First-principles data

## Cs3AsSe4(001) surface (space group Pnma, orthorhombic), terminated by Se over 2 Cs, from the bulk band edges
r2SCAN+rVV10 results
surface ionization energy: 4.27 eV

## CdZnTe2 (space group Cm), (11-3) surface, ending in CdZnTe2 over CdZnTe2, from the bulk band edges
r2SCAN+rVV10 results
surface ionization energy: 5.42 eV